First-principles data

crystal	symmetry	theory	remark	net magnetic moment [μB per formula unit]
K2Pa2Se5	Cmce	r2SCAN+rVV10	-	2.00
tetragonal ThCuPO	P4/nmm	DFT-r2SCAN	-	0.00
monoclinic PuP2O6F2	C2/m	r2SCAN+rVV10	-	4.00
LiTlF4	I41/a	r2SCAN+U	-	0.00
hexagonal neodymium manganese rhodium boride (Nd3Mn4Rh9B2)	P6/mmm	DFT-r2SCAN	4f moments left out	0.00
tetragonal manganese silver indium telluride (MnAgIn2Te4)	I-42m	GAM	another spin order may be lower	4.61
rhombohedral strontium nickel oxide (SrNi3O4)	R-3c	PBE+U	-	0.00
rhombohedral CaNi4S6O2	R-3m	DFT-PBEsol	another spin order may be lower	0.83
monoclinic CuSiS3	C2/m	PBEsol+SOC	-	0.38
rhombohedral lithium zirconium iodide (Li2ZrI6)	R-3	HSE06+D3	-	0.00
monoclinic RuSiSe	P2_1/c	DFT-r2SCAN	-	0.00
NaBF4	P6222	DFT-r2SCAN	-	0.00
Ni6RuAl5Si3	R3m	DFT-r2SCAN	-	0.00
monoclinic VH4O2ICl	Cm	PBEsol+SOC	not the ground state	3.00
trigonal cesium vanadium molybdenum oxide (CsVMo2O8)	P-3m1	WC	other calculations of this phase find no net moment	2.00
GeAsN3	P21	DFT-r2SCAN	-	0.00